{"formula": "amorphous Sn0.71Mg0.22Ga0.07O1.75", "xc": "r²SCAN+rVV10", "remark": "a learned potential made the glass", "mass density [g/cm3]": 6.021, "Young's modulus E [GPa]": 138.664, "average cation CN": 5.728, "average distance between bonded atoms [angstrom]": 2.058, "formation energy [eV per atom]": -1.962}
{"formula": "Fe2AuAs", "sg": "Pnma", "xc": "r²SCAN+rVV10", "ρ [g/cm3]": 10.80, "formation energy with respect to competing phases [meV atom⁻¹]": 57, "E_coh [eV per atom]": 4.20, "Fermi-level density of states [per eV per atom]": 0.48}
{"formula": "Ag3Zn12Ga", "sg": "P4/mmm", "xc": "r2SCAN", "ρ [g/cm3]": 8.19}
{"formula": "amorphous Ta0.65Al0.19Si0.16O2.23", "xc": "r²SCAN+rVV10", "remark": "a learned potential made the glass", "mass density [g/cm3]": 6.149, "Young's modulus E [GPa]": 93.988, "average cation CN": 5.070, "average distance between bonded atoms [angstrom]": 1.880, "formation energy [eV per atom]": -3.029}
{"formula": "amorphous Hf68Te32 oxide", "xc": "r²SCAN+rVV10", "remark": "a learned potential made the glass", "mass density [g/cm3]": 7.628, "Young's modulus E [GPa]": 86.114, "average cation CN": 5.571, "average distance between bonded atoms [angstrom]": 2.067, "formation energy [eV per atom]": -2.863}
{"formula": "ZnPtO3", "sg": "R-3", "xc": "r²SCAN+rVV10", "ρ [g/cm3]": 9.55, "formation energy with respect to competing phases [meV atom⁻¹]": 37, "E_coh [eV per atom]": 4.32}
{"formula": "Be2Nb2O7", "sg": "P-1", "xc": "PBEsol", "ρ [g/cm3]": 4.58, "formation energy with respect to competing phases [meV atom⁻¹]": 36}
{"formula": "AlMo3O6", "sg": "C2/m", "xc": "r2SCAN", "ρ [g/cm3]": 6.21, "formation energy with respect to competing phases [meV atom⁻¹]": 149, "E_coh [eV per atom]": 5.85}